Computed values

Within DFT-r2SCAN, Pd2Au13 (P-1) is found to have a mean Bader basin volume (Pd) of 15.5 Å³ and a mean Bader basin volume (Au) of 17.4 Å³.
RbInGeTe3 (Cmcm) was studied in r2SCAN+rVV10, where its mean Bader basin volume (Rb) equals 29.6 Å³, its mean Bader basin volume (In) equals 22.1 Å³, its mean Bader basin volume (Ge) equals 20.5 Å³ and its mean Bader basin volume (Te) equals 44.5 Å³.
Within DFT-r2SCAN, TiNi15Ge4 (P4/mmm) is found to have a mean Bader basin volume (Ti) of 8.7 Å³, a mean Bader basin volume (Ni) of 10.9 Å³ and a mean Bader basin volume (Ge) of 12.4 Å³.
orthorhombic Ca2AuTe (#63) was studied in r2SCAN+rVV10, where its mean Bader basin volume (Ca) equals 14.8 Å³, its mean Bader basin volume (Au) equals 37.6 Å³ and its mean Bader basin volume (Te) equals 47.4 Å³.
orthorhombic Y6Ru2Ag (#71) was studied in DFT-r2SCAN, where its mean Bader basin volume (Y) equals 21.1 Å³, its mean Bader basin volume (Ru) equals 32.9 Å³ and its mean Bader basin volume (Ag) equals 38.6 Å³.
orthorhombic NbCr2Si6 (#21) was studied in DFT-r2SCAN, where its mean Bader basin volume (Nb) equals 12.9 Å³, its mean Bader basin volume (Cr) equals 10.4 Å³ and its mean Bader basin volume (Si) equals 13.5 Å³.
Within DFT-r2SCAN, tetragonal Y2Ti2Ge2C (#139) is found to have a mean Bader basin volume (Y) of 16.7 Å³, a mean Bader basin volume (Ti) of 10.3 Å³, a mean Bader basin volume (Ge) of 31.4 Å³ and a mean Bader basin volume (C) of 13.9 Å³.
Within r2SCAN+rVV10, tetragonal Fr2EuH4 (#139) is found to have a mean Bader basin volume (Fr) of 45.3 Å³, a mean Bader basin volume (Eu) of 21.8 Å³ and a mean Bader basin volume (H) of 16.2 Å³.
Within DFT-r2SCAN, monoclinic CsRb2K2ReO6 (#12) is found to have a mean Bader basin volume (Cs) of 31.7 Å³, a mean Bader basin volume (Rb) of 24.9 Å³, a mean Bader basin volume (K) of 18.9 Å³, a mean Bader basin volume (Re) of 8.9 Å³ and a mean Bader basin volume (O) of 15.4 Å³.
Within r2SCAN+rVV10, C12H8O4 (P-1) is found to have a mean Bader basin volume (C) of 9.3 Å³, a mean Bader basin volume (H) of 5.0 Å³ and a mean Bader basin volume (O) of 16.5 Å³.
Within r2SCAN+rVV10, hexagonal LaPdBi (#194) is found to have a mean Bader basin volume (La) of 23.1 Å³, a mean Bader basin volume (Pd) of 24.3 Å³ and a mean Bader basin volume (Bi) of 31.5 Å³.
Within DFT-r2SCAN, monoclinic Ti2Pd3 (#12) is found to have a mean Bader basin volume (Ti) of 10.3 Å³ and a mean Bader basin volume (Pd) of 18.6 Å³.